crystal	symmetry	method	result
Dy5Se4	#166	r2SCAN+rVV10	unit cell volume (hexagonal axes) 666.1 Å³; number of formula units Z 3; volume per atom 24.67 Å³
Al2AsGe4Y3Zn2	#160	r2SCAN meta-GGA	cell volume (hexagonal axes, Z = 3) 779.0 Å³; volume per atom 21.64 Å³
Si3Sn	#160	SCAN	volume of the unit cell (hexagonal axes, 12 atoms) 280.9 Å³
antiperovskite CdCNi3	Pm-3m	DFT (PBE)	volume of the unit cell 57.79 Å³; number of atoms in the cell 5; volume per atom 11.56 Å³
N2ZnZr	#141	PET-MAD-S 1.6 (machine-learned potential)	unit cell volume (16 atoms) 187.2 Å³
Au2Bi4LaY	#99	DFT (PBEsol)	unit cell volume 208.7 Å³; number of atoms in the cell 8
AuNNi3	#221	r2SCAN meta-GGA	unit cell volume (Z = 1) 54.90 Å³
Ti2RuZn	P4/mmm	HSEsol	unit cell volume (Z = 1) 57.57 Å³